Computed values

Be-doped BAs (10^18.8 cm⁻³) grown at 900 °C with an anion share of 1 | VASP (PBEsol with hybrid band edges) (remark: in holes, at the solubility limit) | log₁₀ of the upper limit on doping in cm⁻³ 19.22
P-doped ZnTe (10^19.23 cm⁻³) grown at 1000 °C with an anion share of 0.23 | HSE (33% exact exchange) defect energies in mass action (remark: in holes, at the solubility limit) | log₁₀ of the upper limit on doping in cm⁻³ 19.63
Nb-doped WS2 (10^19.8 cm⁻³) grown at 1100 °C with an anion share of 0.83 | Our DFT code (r2SCAN) (remark: in holes, at the solubility limit) | log₁₀ of the upper limit on doping in cm⁻³ 20.87